{"compound": "C7H4CdN4O3", "space_group": "P21/c", "method": "r2SCAN+rVV10 shifted to the HSE06 gap", "refractive index at 589 nm (at 29° from a)": 1.63, "refractive index at 589 nm (along b)": 1.88, "refractive index at 589 nm (at 48° from c)": 2.06}
{"compound": "Ge1 Na2 Te4 Zn1", "space_group": "I-4", "method": "HSE06", "calculated band gap [eV]": 1.91}